Calculations on Ba5 Ho8 O21 Zn4 (I4/m) with r²SCAN yield a r.m.s. amplitude of thermal vibration of Ba along the c-axis at T = 298 K of 0.080 Å, an rms displacement of Ba perpendicular to c at 298 K of 0.084 Å, a r.m.s. amplitude of thermal vibration of Ho along the c-axis at T = 298 K of 0.062 Å, an rms displacement of Ho perpendicular to c at 298 K of 0.062 Å, a r.m.s. amplitude of thermal vibration of Zn along the c-axis at T = 298 K of 0.074 Å and an rms displacement of Zn perpendicular to c at 298 K of 0.072 Å.

With r²SCAN, we obtain for Cu1 Ga1 S4 Zn2 (I-42m) a r.m.s. amplitude of thermal vibration of Cu along the c-axis at T = 298 K of 0.118 Å, an rms displacement of Cu perpendicular to c at 298 K of 0.116 Å, a r.m.s. amplitude of thermal vibration of Zn along the c-axis at T = 298 K of 0.101 Å, an rms displacement of Zn perpendicular to c at 298 K of 0.101 Å, a r.m.s. amplitude of thermal vibration of Ga along the c-axis at T = 298 K of 0.087 Å and an rms displacement of Ga perpendicular to c at 298 K of 0.089 Å.

Calculations on MgHgTe2 (R3m) with r2SCAN+rVV10 yield a r.m.s. amplitude of thermal vibration of Mg along the c-axis at T = 298 K of 0.153 Å, an rms displacement of Mg perpendicular to c at 298 K of 0.154 Å, a r.m.s. amplitude of thermal vibration of Hg along the c-axis at T = 298 K of 0.196 Å, an rms displacement of Hg perpendicular to c at 298 K of 0.201 Å, a r.m.s. amplitude of thermal vibration of Te along the c-axis at T = 298 K of 0.145 Å and an rms displacement of Te perpendicular to c at 298 K of 0.150 Å.

Calculations on As1 Fe1 Ni2 O6 (R3) with r2SCAN+U yield a r.m.s. amplitude of thermal vibration of Ni along the c-axis at T = 298 K of 0.064 Å, an rms displacement of Ni perpendicular to c at 298 K of 0.060 Å, a r.m.s. amplitude of thermal vibration of Fe along the c-axis at T = 298 K of 0.064 Å, an rms displacement of Fe perpendicular to c at 298 K of 0.062 Å, a r.m.s. amplitude of thermal vibration of As along the c-axis at T = 298 K of 0.053 Å and an rms displacement of As perpendicular to c at 298 K of 0.051 Å.

With r²SCAN, we obtain for Mg2 P2 Sr1 (P-3m1) a r.m.s. amplitude of thermal vibration of Sr along the c-axis at T = 298 K of 0.089 Å, an rms displacement of Sr perpendicular to c at 298 K of 0.090 Å, a r.m.s. amplitude of thermal vibration of Mg along the c-axis at T = 298 K of 0.090 Å, an rms displacement of Mg perpendicular to c at 298 K of 0.092 Å, a r.m.s. amplitude of thermal vibration of P along the c-axis at T = 298 K of 0.083 Å and an rms displacement of P perpendicular to c at 298 K of 0.082 Å.

Calculations on Gd1 O6 Rh1 Sr3 (R-3c) with r²SCAN yield a r.m.s. amplitude of thermal vibration of O along the c-axis at T = 298 K of 0.075 Å and an rms displacement of O perpendicular to c at 298 K of 0.086 Å.

Calculations on Ca1 Nb2 O4 (Pbcm) with r²SCAN yield a root-mean-square displacement of calcium atoms along a at 298 K of 0.076 Å, a root-mean-square displacement of calcium atoms along b at 298 K of 0.060 Å, a r.m.s. amplitude of thermal vibration of Ca along the c-axis at T = 298 K of 0.081 Å, a root-mean-square displacement of niobium atoms along a at 298 K of 0.044 Å, a root-mean-square displacement of niobium atoms along b at 298 K of 0.052 Å and a r.m.s. amplitude of thermal vibration of Nb along the c-axis at T = 298 K of 0.046 Å.

Calculations on NaTlAc2Te4 (P2/m) with r2SCAN+rVV10 yield a root-mean-square displacement of actinium atoms along a at 298 K of 0.103 Å, a root-mean-square displacement of actinium atoms along b at 298 K of 0.098 Å, a r.m.s. amplitude of thermal vibration of Ac along the c-axis at T = 298 K of 0.130 Å, a root-mean-square displacement of tellurium atoms along a at 298 K of 0.119 Å, a root-mean-square displacement of tellurium atoms along b at 298 K of 0.113 Å and a r.m.s. amplitude of thermal vibration of Te along the c-axis at T = 298 K of 0.121 Å.

Calculations on Cu1 F7 K1 Zr1 (Cmcm) with r²SCAN yield a root-mean-square displacement of potassium atoms along a at 298 K of 0.182 Å, a root-mean-square displacement of potassium atoms along b at 298 K of 0.334 Å, a r.m.s. amplitude of thermal vibration of K along the c-axis at T = 298 K of 0.115 Å, a root-mean-square displacement of copper atoms along a at 298 K of 0.126 Å, a root-mean-square displacement of copper atoms along b at 298 K of 0.077 Å and a r.m.s. amplitude of thermal vibration of Cu along the c-axis at T = 298 K of 0.092 Å.

With r2SCAN+U, we obtain for ordered inverse spinel Mg2MnO4 a r.m.s. amplitude of thermal vibration of Mg along the c-axis at T = 298 K of 0.071 Å, an rms displacement of Mg perpendicular to c at 298 K of 0.068 Å, a r.m.s. amplitude of thermal vibration of Mn along the c-axis at T = 298 K of 0.054 Å, an rms displacement of Mn perpendicular to c at 298 K of 0.054 Å, a r.m.s. amplitude of thermal vibration of O along the c-axis at T = 298 K of 0.069 Å and an rms displacement of O perpendicular to c at 298 K of 0.067 Å.

With r²SCAN, we obtain for Al1 Ca1 La1 O4 (I4mm) a r.m.s. amplitude of thermal vibration of Ca along the c-axis at T = 298 K of 0.069 Å, an rms displacement of Ca perpendicular to c at 298 K of 0.088 Å, a r.m.s. amplitude of thermal vibration of La along the c-axis at T = 298 K of 0.057 Å, an rms displacement of La perpendicular to c at 298 K of 0.064 Å, a r.m.s. amplitude of thermal vibration of Al along the c-axis at T = 298 K of 0.080 Å and an rms displacement of Al perpendicular to c at 298 K of 0.054 Å.

Calculations on Ba1 Si1 Sr1 (Pnma) with r²SCAN yield a root-mean-square displacement of silicon atoms along a at 298 K of 0.125 Å, a root-mean-square displacement of silicon atoms along b at 298 K of 0.123 Å and a r.m.s. amplitude of thermal vibration of Si along the c-axis at T = 298 K of 0.121 Å.

With r2SCAN+rVV10, we obtain for Cu1 Ga1 I4 (I-4) a r.m.s. amplitude of thermal vibration of Cu along the c-axis at T = 298 K of 0.165 Å, an rms displacement of Cu perpendicular to c at 298 K of 0.172 Å, a r.m.s. amplitude of thermal vibration of Ga along the c-axis at T = 298 K of 0.131 Å, an rms displacement of Ga perpendicular to c at 298 K of 0.143 Å, a r.m.s. amplitude of thermal vibration of I along the c-axis at T = 298 K of 0.156 Å and an rms displacement of I perpendicular to c at 298 K of 0.153 Å.

With r²SCAN, we obtain for K1 La2 O6 Ta1 (C2/m) a root-mean-square displacement of potassium atoms along a at 298 K of 0.099 Å, a root-mean-square displacement of potassium atoms along b at 298 K of 0.111 Å, a r.m.s. amplitude of thermal vibration of K along the c-axis at T = 298 K of 0.119 Å, a root-mean-square displacement of lanthanum atoms along a at 298 K of 0.070 Å, a root-mean-square displacement of lanthanum atoms along b at 298 K of 0.068 Å and a r.m.s. amplitude of thermal vibration of La along the c-axis at T = 298 K of 0.072 Å.

With r2SCAN+rVV10, we obtain for Sc2 Sn1 Te4 (C2/m) a root-mean-square displacement of tellurium atoms along a at 298 K of 0.113 Å, a root-mean-square displacement of tellurium atoms along b at 298 K of 0.102 Å and a r.m.s. amplitude of thermal vibration of Te along the c-axis at T = 298 K of 0.105 Å.

Calculations on tetragonal AgI (P4/nmm) with r2SCAN+rVV10 yield a r.m.s. amplitude of thermal vibration of Ag along the c-axis at T = 298 K of 0.223 Å, an rms displacement of Ag perpendicular to c at 298 K of 0.220 Å, a r.m.s. amplitude of thermal vibration of I along the c-axis at T = 298 K of 0.183 Å and an rms displacement of I perpendicular to c at 298 K of 0.187 Å.